Computed values

Q: What does r2SCAN meta-GGA give for MnPtCoAl (F4̄3m, #216)?
A: The conventional cell volume is 211.6 Å³, the number of atoms in the cell is 16 and the volume per atom is 13.23 Å³.

Q: What does LAK give for Zr₅Pb₃ (P6₃/mcm, #193)?
A: The conventional cell volume is 395.8 Å³ and the number of formula units Z is 2.

Task: estimate the SevenNet-0 (machine-learned potential) result for potassium aurate (KAuO₂) (Cmcm, #63).
Answer: conventional cell volume (Z = 4) 330.6 Å³

Task: estimate the r2SCAN+rVV10 result for Ag₂ZrCl₆ (P3̄1m, #162).
Answer: conventional cell volume (9 atoms) 214.8 Å³ and volume per atom 23.87 Å³

Q: What does MACE-MPA-0 (machine-learned potential) give for Ba₃SrNb₂O₉ (P3̄m1, #164)?
A: The conventional cell volume is 246.4 Å³, the number of atoms in the cell is 15 and the volume per atom is 16.42 Å³.

Q: What does r2SCAN meta-GGA give for ordered PtSe₀.₅S₀.₅ (P4₂, #77)?
A: The conventional cell volume (16 atoms) is 297.2 Å³.

Q: What does DFT (PBEsol) give for GeSi₁₃ (R3m, #160)?
A: The conventional cell volume (hexagonal axes) is 849.1 Å³, the number of formula units Z is 3 and the volume per atom is 20.22 Å³.

Q: What does PET-OMat-S (machine-learned potential) give for Ag₂HgSnS₂Se₂ (Amm2, #38)?
A: The conventional cell volume is 868.9 Å³ and the number of atoms in the cell is 32.

Task: estimate the SG4 result for hcp palladium.
Answer: conventional cell volume (2 atoms) 29.17 Å³

Task: estimate the PET-OMAD-S (machine-learned potential) result for RbAlO2 (Fd-3m).
Answer: conventional cell volume 521.8 Å³ and number of formula units Z 8

Task: estimate the r2SCAN meta-GGA result for In₄BAs₅ (R3m, #160).
Answer: conventional cell volume (hexagonal axes) 770.0 Å³, number of formula units Z 3 and volume per atom 25.67 Å³

Task: estimate the PET-MAD-S 1.6 (machine-learned potential) result for ZrMoHfTaC2N2 (C2/m).
Answer: conventional cell volume (32 atoms) 365.4 Å³ and volume per atom 11.42 Å³